* YCrO4 (space group I41/amd): r²SCAN volume of the conventional unit cell (Z = 4) 318.1 Å³, volume per atom 13.25 Å³
* Ca$_2$Pd$_2$Ga (space group C2/c): r²SCAN volume of the conventional unit cell (Z = 4) 426.6 Å³
* CsCrF$_3$ (space group P4/mbm): r²SCAN+U volume of the conventional unit cell (10 atoms) 168.5 Å³
* NaLi$_3$C$_2$O$_6$ (space group C2/m): GGA-PBE volume of the conventional unit cell 276.9 Å³, number of formula units Z 2, volume per atom 11.54 Å³